Simulation summary

Ba3SrMg3 (space group Cmmm)
functional: r2SCAN meta-GGA
plasma energy ħω_p: 2.16 eV
v_F,rms: 3.30 ×10⁵ m/s
bulk resistivity × electron mean free path: 36.9 ×10⁻¹⁶ Ω m²
lowest plasma frequency ω_p: 1.99 eV
maximum plasma frequency: 2.37 eV
ρ × λ (best axis): 31.4 ×10⁻¹⁶ Ω m²

LiPt (space group P-6m2)
functional: r2SCAN meta-GGA
plasma energy ħω_p: 7.14 eV
v_F,rms: 9.66 ×10⁵ m/s
bulk resistivity × electron mean free path: 9.62 ×10⁻¹⁶ Ω m²
lowest plasma frequency ω_p: 3.43 eV
maximum plasma frequency: 8.40 eV
ρ × λ (best axis): 7.10 ×10⁻¹⁶ Ω m²

Pd2AgSi4 (space group R-3m)
functional: r2SCAN meta-GGA
plasma energy ħω_p: 5.48 eV
v_F,rms: 7.51 ×10⁵ m/s
bulk resistivity × electron mean free path: 13.9 ×10⁻¹⁶ Ω m²
lowest plasma frequency ω_p: 3.63 eV
maximum plasma frequency: 6.20 eV
ρ × λ (best axis): 11.0 ×10⁻¹⁶ Ω m²

BaRh₆Ge₄ (space group P6̄m2)
functional: r2SCAN meta-GGA
plasma energy ħω_p: 2.95 eV
v_F,rms: 3.82 ×10⁵ m/s
bulk resistivity × electron mean free path: 23.3 ×10⁻¹⁶ Ω m²
lowest plasma frequency ω_p: 2.81 eV
maximum plasma frequency: 3.22 eV
ρ × λ (best axis): 20.2 ×10⁻¹⁶ Ω m²